Within r2SCAN meta-GGA, RaPd₅ in Pnma, No. 62 is found to have a unit-cell volume (24 atoms) of 504.7 Å³ and a volume per atom of 21.03 Å³. germanium monotelluride in Ibam, No. 72 was studied in rev-vdW-DF2, where its unit-cell volume (Z = 8) equals 575.1 Å³. SrYZn₄ in Immm, No. 71 was studied in rev-vdW-DF2, where its unit-cell volume equals 266.2 Å³, its number of formula units Z equals 2 and its volume per atom equals 22.18 Å³. Within r2SCAN+rVV10, HfZrBr₄ in Pm, No. 6 is found to have a unit-cell volume of 146.8 Å³ and a number of formula units Z of 1. Within r2SCAN+D3(BJ), Zr3Se2S4 in P-1 is found to have a unit-cell volume (9 atoms) of 213.8 Å³. Within OFR2, LaYSiSe in R3m is found to have a unit-cell volume (hexagonal axes, Z = 3) of 317.4 Å³ and a volume per atom of 26.45 Å³. Within DFT (PBEsol), Th2OsN4 in I4/mmm is found to have a unit-cell volume (Z = 2) of 200.5 Å³. Within DFT (PBE), Mg₂SnTiO₆ in P4/mmm, No. 123 is found to have a unit-cell volume of 122.3 Å³ and a number of atoms in the cell of 10. Y2Fe2In in Cmmm was studied in r2SCAN meta-GGA, where its unit-cell volume (10 atoms) equals 207.2 Å³. Within HSEsol+SOC, chalcopyrite ZnGeP2 in I-42d is found to have a unit-cell volume (16 atoms) of 313.5 Å³. calcium telluride in P6₃/mmc, No. 194 was studied in r2SCAN+rVV10, where its unit-cell volume equals 129.2 Å³ and its number of formula units Z equals 2. LaFe₃Si₂ in Imma, No. 74 was studied in DFT (PBE), where its unit-cell volume (Z = 4) equals 355.7 Å³.